First-principles data

formula  method  remark  total thermal conductivity at 300 K [W/(m K)]  electronic thermal conductivity at 300 K [W/(m K)]  vibrational thermal conductivity at 300 K [W/(m K)]
amorphous Ni60Nb31Mo9  r²SCAN  a learned potential made the glass; this method failed its lab check  5.99  5.15  0.84